Calculations on Rb2B9C2N7 in Amm2, No. 38 with r2SCAN yield a total magnetic moment of 0.00 μB per formula unit.

Calculations on PdK2As2 in Cmcm, No. 63 with r2SCAN yield a total magnetic moment of 0.00 μB per formula unit.

With r2SCAN+U, we obtain for YNiO(BO3) in P21/c a total magnetic moment of 0.00 μB per formula unit.

Calculations on orthorhombic ZnAs with r2SCAN yield a total magnetic moment of 0.00 μB per formula unit.

With PBEsol, we obtain for BaCoGa6 in P4/mmm a total magnetic moment of 0.00 μB per formula unit.

Calculations on R-Nb2O5 with r2SCAN0 yield a total magnetic moment of 0.00 μB per formula unit.

With PBEsol, we obtain for Ni3Ce7 in P63mc, No. 186 (remark: it relaxed far from the starting structure) a total magnetic moment of 0.00 μB per formula unit.

Calculations on V2ZrLi2O5 in C2/c, No. 15 with r2SCAN yield a total magnetic moment of 0.00 μB per formula unit.

Calculations on Cs2AgBiCl6 double perovskite in Fm-3m with r2SCANh yield a total magnetic moment of 0.00 μB per formula unit.

With MS2, we obtain for SnPt2Mn in Fm-3m, No. 225 (remark: another spin order may be lower) a total magnetic moment of 4.30 μB per formula unit.

With r2SCAN+rVV10, we obtain for AlInTe2 in I-42d, No. 122 a total magnetic moment of 0.00 μB per formula unit.

Calculations on NiAs2O6 in P-31m, No. 162 with r2SCAN+U yield a total magnetic moment of 0.00 μB per formula unit.